First-principles data

Task: estimate the DFT-r2SCAN result for Sr5(PO4)3Cl (space group P63/m) (at 300 K).
Answer: third-order force as a percentage of the second-order force for classical thermal displacements 14

Q: What does DFT-r2SCAN give for PdInTaO6 (space group P42nm, No. 102) (absolute temperature 600 K)?
A: The third-order force as a percentage of the second-order force for classical thermal displacements is 20, the 100 × τ_4ph⁻¹/τ_total⁻¹ for heat-carrying modes is 8 and the off-diagonal contribution to lattice thermal conductivity in percent is 8.

Q: What does r2SCAN+rVV10 give for RbLiCe2S4 (space group Cmcm) (at 300 K)?
A: The third-order force as a percentage of the second-order force for classical thermal displacements is 19, the 100 × τ_4ph⁻¹/τ_total⁻¹ for heat-carrying modes is 12 and the off-diagonal contribution to lattice thermal conductivity in percent is 5.

Task: estimate the DFT-r2SCAN result for MgSiP2 (space group Pna21) (at 600 K).
Answer: third-order force as a percentage of the second-order force for classical thermal displacements 24, 100 × τ_4ph⁻¹/τ_total⁻¹ for heat-carrying modes 13 and off-diagonal contribution to lattice thermal conductivity in percent 3

Task: estimate the r2SCAN+rVV10 result for Tl2TeS3 (space group Pnma) (at 300 K).
Answer: third-order force as a percentage of the second-order force for classical thermal displacements 22, 100 × τ_4ph⁻¹/τ_total⁻¹ for heat-carrying modes 16 and off-diagonal contribution to lattice thermal conductivity in percent 23

Task: estimate the DFT-r2SCAN result for moskvinite KNa2YSi6O15 (absolute temperature 300 K).
Answer: third-order force as a percentage of the second-order force for classical thermal displacements 14 and off-diagonal contribution to lattice thermal conductivity in percent 27

Q: What does DFT-r2SCAN give for Sm2US5 (space group Pnma, No. 62) (absolute temperature 600 K)?
A: The third-order force as a percentage of the second-order force for classical thermal displacements is 24, the 100 × τ_4ph⁻¹/τ_total⁻¹ for heat-carrying modes is 6 and the off-diagonal contribution to lattice thermal conductivity in percent is 24.

Task: estimate the r2SCAN+rVV10 result for BaAl4Se7 (space group Pc) (at 300 K).
Answer: third-order force as a percentage of the second-order force for classical thermal displacements 17, 100 × τ_4ph⁻¹/τ_total⁻¹ for heat-carrying modes 18 and off-diagonal contribution to lattice thermal conductivity in percent 43

Q: What does DFT-r2SCAN give for Cd2OS (space group Cm, No. 8) (absolute temperature 300 K)?
A: The third-order force as a percentage of the second-order force for classical thermal displacements is 25, the 100 × τ_4ph⁻¹/τ_total⁻¹ for heat-carrying modes is 17 and the off-diagonal contribution to lattice thermal conductivity in percent is 3.

Task: estimate the r2SCAN+U result for Ba2NiIrO6 (space group Fm-3m, No. 225) (absolute temperature 600 K).
Answer: third-order force as a percentage of the second-order force for classical thermal displacements 23, 100 × τ_4ph⁻¹/τ_total⁻¹ for heat-carrying modes 11 and off-diagonal contribution to lattice thermal conductivity in percent 9

Q: What does DFT-r2SCAN give for NbPtGa (space group F-43m) (at 600 K)?
A: The third-order force as a percentage of the second-order force for classical thermal displacements is 18, the 100 × τ_4ph⁻¹/τ_total⁻¹ for heat-carrying modes is 8 and the off-diagonal contribution to lattice thermal conductivity in percent is 1.

Q: What does DFT-r2SCAN give for Ba3WO6 (tribarium tungstate) (space group R-3, No. 148) (absolute temperature 600 K)?
A: The third-order force as a percentage of the second-order force for classical thermal displacements is 24, the 100 × τ_4ph⁻¹/τ_total⁻¹ for heat-carrying modes is 9 and the off-diagonal contribution to lattice thermal conductivity in percent is 29.

Task: estimate the r2SCAN+U result for CdV2(P2O7)2 (space group P-1, No. 2) (absolute temperature 300 K).
Answer: third-order force as a percentage of the second-order force for classical thermal displacements 13, 100 × τ_4ph⁻¹/τ_total⁻¹ for heat-carrying modes 16 and off-diagonal contribution to lattice thermal conductivity in percent 23

Q: What does r2SCAN+U give for inverse spinel nickel gallate (space group P4122, No. 91) (absolute temperature 600 K)?
A: The third-order force as a percentage of the second-order force for classical thermal displacements is 21, the 100 × τ_4ph⁻¹/τ_total⁻¹ for heat-carrying modes is 7 and the off-diagonal contribution to lattice thermal conductivity in percent is 6.

Task: estimate the r2SCAN+rVV10 result for Ge2SbSe3 (space group P21/m) (at 600 K).
Answer: third-order force as a percentage of the second-order force for classical thermal displacements 29, 100 × τ_4ph⁻¹/τ_total⁻¹ for heat-carrying modes 21 and off-diagonal contribution to lattice thermal conductivity in percent 16

Task: estimate the DFT-r2SCAN result for Fe2Se3S (space group Pm) (at 300 K).
Answer: third-order force as a percentage of the second-order force for classical thermal displacements 11, 100 × τ_4ph⁻¹/τ_total⁻¹ for heat-carrying modes 3 and off-diagonal contribution to lattice thermal conductivity in percent 0.00

Q: What does DFT-r2SCAN give for TiRhAs (space group F-43m, No. 216) (absolute temperature 600 K)?
A: The third-order force as a percentage of the second-order force for classical thermal displacements is 19, the 100 × τ_4ph⁻¹/τ_total⁻¹ for heat-carrying modes is 8 and the off-diagonal contribution to lattice thermal conductivity in percent is 1.

Task: estimate the r2SCAN+U result for perovskite lutetium chromite (absolute temperature 600 K).
Answer: third-order force as a percentage of the second-order force for classical thermal displacements 19, 100 × τ_4ph⁻¹/τ_total⁻¹ for heat-carrying modes 18 and off-diagonal contribution to lattice thermal conductivity in percent 14

Q: What does DFT-r2SCAN give for SrZnB2O5 (space group C2, No. 5) (absolute temperature 300 K)?
A: The third-order force as a percentage of the second-order force for classical thermal displacements is 14, the 100 × τ_4ph⁻¹/τ_total⁻¹ for heat-carrying modes is 16 and the off-diagonal contribution to lattice thermal conductivity in percent is 8.

Task: estimate the DFT-r2SCAN result for chalcopyrite copper aluminum disulfide (absolute temperature 300 K).
Answer: third-order force as a percentage of the second-order force for classical thermal displacements 20, 100 × τ_4ph⁻¹/τ_total⁻¹ for heat-carrying modes 15 and off-diagonal contribution to lattice thermal conductivity in percent 2

Q: What does DFT-r2SCAN give for Li2CN2 (lithium cyanamide) (space group I4/mmm, No. 139) (absolute temperature 600 K)?
A: The third-order force as a percentage of the second-order force for classical thermal displacements is 24.

Q: What does r2SCAN+U give for 8H-BaMnO3 (space group P63/mmc) (at 300 K)?
A: The third-order force as a percentage of the second-order force for classical thermal displacements is 14, the 100 × τ_4ph⁻¹/τ_total⁻¹ for heat-carrying modes is 10 and the off-diagonal contribution to lattice thermal conductivity in percent is 12.

Task: estimate the DFT-r2SCAN result for Ba2Sc2O5 (space group Pbam, No. 55) (absolute temperature 600 K).
Answer: third-order force as a percentage of the second-order force for classical thermal displacements 22, 100 × τ_4ph⁻¹/τ_total⁻¹ for heat-carrying modes 10 and off-diagonal contribution to lattice thermal conductivity in percent 26

Task: estimate the DFT-r2SCAN result for La6MnSn2S14 (space group P3) (at 600 K).
Answer: third-order force as a percentage of the second-order force for classical thermal displacements 25, 100 × τ_4ph⁻¹/τ_total⁻¹ for heat-carrying modes 11 and off-diagonal contribution to lattice thermal conductivity in percent 34

Task: estimate the r2SCAN+U result for orthorhombic dysprosium chromite (absolute temperature 600 K).
Answer: third-order force as a percentage of the second-order force for classical thermal displacements 19, 100 × τ_4ph⁻¹/τ_total⁻¹ for heat-carrying modes 14 and off-diagonal contribution to lattice thermal conductivity in percent 11

Q: What does r2SCAN+U give for Ni4Ta2O9 (space group P-3c1) (at 600 K)?
A: The third-order force as a percentage of the second-order force for classical thermal displacements is 23, the 100 × τ_4ph⁻¹/τ_total⁻¹ for heat-carrying modes is 8 and the off-diagonal contribution to lattice thermal conductivity in percent is 16.

Task: estimate the DFT-r2SCAN result for Mg4GeSi (space group R-3m, No. 166) (absolute temperature 300 K).
Answer: third-order force as a percentage of the second-order force for classical thermal displacements 20, 100 × τ_4ph⁻¹/τ_total⁻¹ for heat-carrying modes 6 and off-diagonal contribution to lattice thermal conductivity in percent 3

Q: What does r2SCAN+rVV10 give for YVSe4 (space group P-1, No. 2) (absolute temperature 300 K)?
A: The third-order force as a percentage of the second-order force for classical thermal displacements is 18, the 100 × τ_4ph⁻¹/τ_total⁻¹ for heat-carrying modes is 9 and the off-diagonal contribution to lattice thermal conductivity in percent is 6.

Task: estimate the DFT-r2SCAN result for defect chalcopyrite manganese gallium selenide (absolute temperature 600 K).
Answer: third-order force as a percentage of the second-order force for classical thermal displacements 26, 100 × τ_4ph⁻¹/τ_total⁻¹ for heat-carrying modes 15 and off-diagonal contribution to lattice thermal conductivity in percent 3

Task: estimate the r2SCAN+U result for YMnTeO6 (space group C2/c, No. 15) (absolute temperature 300 K).
Answer: third-order force as a percentage of the second-order force for classical thermal displacements 14, 100 × τ_4ph⁻¹/τ_total⁻¹ for heat-carrying modes 3 and off-diagonal contribution to lattice thermal conductivity in percent 5